Calculated properties

| compound | symmetry | functional | remark | result |
|---|---|---|---|---|
| trigonal Mg2AsI | #164 | r²SCAN+rVV10 | - | total magnetic moment 0.00 μB/formula unit |
| trigonal PtTeSe | #156 | r²SCAN+D4 | - | net magnetic moment 0.00 μB per formula unit |
| cubic HfWCu4 | #216 | HSE | another spin order may be lower | total magnetic moment 3.49 μB/formula unit |
| trigonal TiMnTe4 | #164 | PBEsol+SOC | - | total magnetic moment per formula unit 2.82 μB |
| tetragonal Cu2ZnO2 | #92 | r²SCAN | - | magnetic moment per formula unit 0.00 μB |
| orthorhombic Y3Cu4Si4 | #71 | GGA-PBEsol | - | magnetic moment 0.00 μB/formula unit |
| orthorhombic Ni5Sn | #65 | HSE | - | net magnetic moment 3.77 μB/formula unit |
| tetragonal Rh3Sb | #139 | r²SCAN | - | net moment 1.6 μB/formula unit |
| cubic CuNiMn4O8 | #216 | GGA-PBEsol | another spin order may be lower | total magnetic moment 10.27 μB per formula unit |
| cubic Cs2VPbI6 | #225 | GGA-PBE | another spin order may be lower | total magnetic moment 3.0 μB per formula unit |
| tetragonal HeSr3Al2O6 | #139 | r²SCAN | - | total magnetic moment 0.00 μB per formula unit |
| NaZr3N4 | R-3m | r²SCAN | - | total magnetic moment per formula unit 0.00 μB |
| Rb2Cu2TiSe4 | P42/nnm | r²SCAN+rVV10 | - | total magnetic moment per formula unit 0.00 μB |
| rhombohedral LiTeCl2 | #166 | r²SCAN+D4 | - | magnetic moment per formula unit 0.00 μB |
| cubic V3CdN | #221 | GGA-PBEsol | - | net moment 0.05 μB/formula unit |
| monoclinic Fe5CoGeP2 | #6 | r²SCAN | the magnetic order is undecided | net magnetic moment per f.u. 11.40 μB |
| triclinic LiHg(BF4)F2 | #1 | r²SCAN | - | total spin moment per formula unit 0.00 μB |
| Ca(IO3)2 | P21 | GGA-PBE | - | total magnetic moment per formula unit 0.00 μB |
| trigonal ThHf2Se6 | #162 | r²SCAN+D4 | - | total magnetic moment 0.00 μB/formula unit |
| monoclinic Au2Hf2O5 | #14 | r²SCAN+rVV10 | - | total spin moment per formula unit 0.00 μB |
| hexagonal TmPtP | #187 | r²SCAN | 4f moments left out | net moment per formula unit 0.00 μB |
| pyrite-type GeN2 | - | r²SCAN | - | total spin moment 0.00 μB/formula unit |
| monoclinic Mg2ScCr3O8 | #5 | r²SCAN | - | net magnetic moment 0.00 μB per formula unit |
| tetragonal Nb5Ge3 | #140 | vdW-DF2 | - | net moment per formula unit 0.00 μB |
| tetragonal MnFePtNi9 | #99 | GGA-PBE | another spin order may be lower | magnetic moment 12.24 μB per formula unit |
| triclinic RbK2Li3Cu3(PO4)3 | #1 | HSE | - | total magnetic moment per formula unit 0.00 μB |
| tetragonal Co2ReN3 | #123 | r²SCAN | - | net magnetic moment 3.65 μB per formula unit |
| tetragonal Ca(BF4)2 (calcium tetrafluoroborate) | #126 | r²SCAN | - | magnetic moment per formula unit 0.00 μB |
| rhombohedral Y4TiMn3O14 | #166 | r²SCAN | another spin order may be lower | magnetic moment per formula unit 9.00 μB |
| monoclinic KRbCu2Cl3Br3 | #8 | GGA-PBEsol | - | net magnetic moment 0.22 μB per formula unit |
| trigonal Cd3MgCu2O6 | #157 | LDA | another spin order may be lower | magnetic moment 1.85 μB/formula unit |
| telluronevskite (Bi3TeSe2) | #164 | rev-vdW-DF2 | - | magnetic moment 0.00 μB/formula unit |